Calculated properties

At the SevenNet-l3i5 (machine-learned potential) level, Ag2B2TeSe3 in C2 shows a unit-cell volume of 329.6 Å³ and a number of formula units Z of 2.
According to PET-OMat-S (machine-learned potential), Al3BP3N in Pmm2 has a unit-cell volume of 252.1 Å³, a number of atoms in the cell of 16 and a volume per atom of 15.76 Å³.
At the r2SCAN+rVV10 level, ScNiAg3Bi3 in Amm2 shows a unit-cell volume (160 atoms) of 3602 Å³.
According to PBE+U, Mg3B2VO8 in Pmc2_1 has a unit-cell volume of 276.1 Å³, a number of atoms in the cell of 28 and a volume per atom of 9.860 Å³.
At the LDA level, PbSn in Pmna shows a unit-cell volume (Z = 4) of 280.4 Å³ and a volume per atom of 35.05 Å³.
According to PBE, RbSmCdTe3 in Cmcm has a unit-cell volume (Z = 4) of 916.8 Å³.
At the revPBE level, 6H-perovskite Ba3ZnSb2O9 shows a unit-cell volume (30 atoms) of 458.1 Å³.
According to r2SCAN, MgCuZn3O5 in Imm2 has a unit-cell volume of 234.2 Å³ and a number of atoms in the cell of 20.